Simulation summary

Q: What does HSE06 give for IrP3O9 in Cc?
A: The calculated least direct gap is 4.35 eV, the calculated band gap with spin-orbit coupling is 4.19 eV and the calculated least direct gap with spin-orbit coupling is 4.21 eV.

Q: What does r²SCAN+rVV10 with HSE06 band edges give for hexagonal BeO (11-20) with a hexagonal TaSi2 (10-10) overlayer (remark: this method failed a lab check: a barrier's change between two metals on one substrate)?
A: The electron barrier is 4.64 eV and the hole barrier is 4.95 eV.

Q: What does HSE06 give for a Cl substitutional on O in K4SnO4 in P-1 (2i Wyckoff site with reduced coordinates (0.13, 0.66, 0.58))?
A: The transition level above valence band (+1/0) is 3.20 eV, the transition level below conduction band (+1/0) is 0.81 eV, the transition level above valence band (0/-1) is 3.40 eV and the transition level below conduction band (0/-1) is 0.61 eV.

Q: What does r2SCAN give for LaNbSn2 in Cmcm?
A: The net magnetic moment is 0.06 μB per atom.